omega-phase Ti, under biaxial strain of -1.5% in the (0001) plane, other dimensions fixed; PET-OMat-S (machine-learned potential) (remark: without LO-TO splitting); top zone-centre optical mode 214 cm-1
half-Heusler MgPtSb; DFT (PBEsol) (remark: without LO-TO splitting); top zone-centre optical mode 241 cm-1
Ga4SiS4 (Pa-3); r2SCAN+rVV10 (remark: without LO-TO splitting); top zone-centre optical mode 391 cm-1
Ca2ZnAs2 (I4/mmm); PET-OMat-S (machine-learned potential) (remark: without LO-TO splitting); top zone-centre optical mode 319 cm-1